Simulation summary

Q: What does r2SCAN shifted to the HSE06 gap give for CuEr2Ge4O12 (space group P-1)?
A: The refractive index at 589 nm in a direction 32° from the b axis is 1.71, the index of refraction at 589 nm for light polarized 23° from the c-axis is 1.77 and the principal refractive index at 589 nm (50° from a) is 1.78.

Q: What does r2SCAN+rVV10 shifted to the HSE06 gap give for PaGaI6 (space group C2/m)?
A: The refractive index nb at 589 nm is 2.44, the index of refraction at 589 nm for light polarized 26° from the c-axis is 2.83 and the principal refractive index at 589 nm (44° from a) is 2.97.

Task: estimate the r2SCAN+rVV10 shifted to the HSE06 gap result for BiYb2Rb2P (space group P4mm).
Answer: n(E ⊥ c) at 589 nm 2.51 and refractive index for 589 nm light polarised parallel to the c-axis 2.66

Task: estimate the r2SCAN shifted to the HSE06 gap result for HfUK2N4 (space group P2/m).
Answer: refractive index (589 nm, nearly ⊥ ab plane) 2.23, refractive index nb at 589 nm 2.77 and principal refractive index at 589 nm (3° from a) 2.93

Task: estimate the r2SCAN shifted to the HSE06 gap result for WAl2O6 (space group P-31m).
Answer: n(E ⊥ c) at 589 nm 2.24 and refractive index for 589 nm light polarised parallel to the c-axis 2.38

Task: estimate the r2SCAN shifted to the HSE06 gap result for GdCsO2 (space group P63/mmc).
Answer: n(E ⊥ c) at 589 nm 2.00 and refractive index for 589 nm light polarised parallel to the c-axis 1.95

Task: estimate the r2SCAN+rVV10 shifted to the HSE06 gap result for Zn4P6Se18 (space group C2/m).
Answer: index of refraction at 589 nm for light polarized 43° from the c-axis 2.72, principal refractive index at 589 nm (37° from a) 2.90 and refractive index nb at 589 nm 2.98

Task: estimate the r2SCAN+rVV10 shifted to the HSE06 gap result for Sn2PbRb3Cl9 (space group P-3m1).
Answer: n(E ⊥ c) at 589 nm 2.32 and refractive index for 589 nm light polarised parallel to the c-axis 2.37